DFT results

DFT (r2SCAN) predicts that SiO<sub>2</sub>(amorphous)/HfO<sub>2</sub>(largely crystalline) with a layer of 50% Dy–50% Nb mixed oxide (remark: a learned potential made the glass) has a gate threshold voltage shift of -0.308 V, a thickness increment Δt of 2.955 angstrom and an energy per cation with respect to the bulk crystalline oxide of -0.120 eV.